r2SCAN predicts that Ni14GeSb (P4/mmm) has a volume of 11.2 Å³ per atom.
r2SCAN gives Ba3Pt2Sn3 (Cmcm) a states at the Fermi level of 0.50 per eV per atom.
HSE06 predicts that luzonite (Cu3AsS4) (uniaxially strained by +3% along [100], zero transverse strain) has an energy relative to the unstrained cell of 5.064 meV/atom and a uniaxial stress, positive in tension of 2.884 GPa.
r2SCAN+rVV10 gives Fr2OsO3 (P63/mmc) a magnetic moment of 0.00 μB per atom.
r2SCAN+U+rVV10 predicts that iron(III) oxybromide (Pmmn) has an exfoliation energy of 16.0 meV/Å², an exfoliation energy of 34 meV/atom, a layer ionisation energy of 6.89 eV and a layer electron affinity of 5.21 eV.
r2SCAN gives La2Pt9In (Cmmm) a field gradient Vzz (La) of 15.7 ×10²¹ V/m², a field gradient's asymmetry (La) of 0.19, a quadrupole coupling size (La) of 78.1 MHz, a highest NQR line (La) of 16.7 MHz, a field gradient Vzz (In) of 16.4 ×10²¹ V/m² and a field gradient's asymmetry (In) of 0.87.
r2SCAN+rVV10 predicts that Rb4Zr6CCl18 (C2/m) has a bulk modulus of 16 GPa.
r2SCAN+D3(BJ) gives a sheet of ZrSn2S5Se (Cm) (2 monolayers) a cleavage energy of 0.31 J/m².
GFN1-xTB (tight binding) gives GaAlP2 (P-4m2) (-0.8% biaxial strain in the (110) plane) an energy relative to the unstrained cell of 0.882 meV/atom and a mean in-plane stress, positive in tension of -0.833 GPa.
the study of a defect in DD-RSH-CAM (with r2SCAN's lattice and size correction) predicts that a Cu(Si) center in 4H-silicon carbide has a defect's donor level by DD-RSH-CAM, below the conduction-band bottom of 3.30 eV, a defect's acceptor level by DD-RSH-CAM, above the valence-band top of 1.30 eV and a defect's deepest level by DD-RSH-CAM, from the nearer band edge of 1.60 eV.
PET-MAD-S 1.6 (machine-learned potential) gives FrRbK2OCl2 (I4mm) a lowest optical phonon at the zone centre (negative if imaginary) of 36.14 cm⁻¹.
HSE06 predicts that SrMgZn2O4 (I-42m) has a calculated least direct gap of 3.40 eV and a calculated band gap with spin-orbit coupling of 3.08 eV.
r2SCAN+rVV10 predicts that LaTi3Bi4 (Fmmm) has a shear modulus of 52 GPa and a Young's modulus of 126 GPa.
r2SCAN gives Zr2(PO4)3 (Pbcn) a states at the Fermi level per eV per atom of its element (Zr 4d) of 0.017, a states at the Fermi level per eV per atom of its element (P 3p) of 0.003 and a states at the Fermi level per eV per atom of its element (O 2p) of 0.61.
HSE06 gives ZnAuO2 (P-1) a calculated band gap of 1.70 eV.
r2SCAN predicts that pyroxene-type BiGaO3 (600 K) has a median free path (heat carriers) of 4.5 nm, a median speed (heat carriers) of 2.0 km/s and a median lifetime (heat carriers) of 2.9 ps.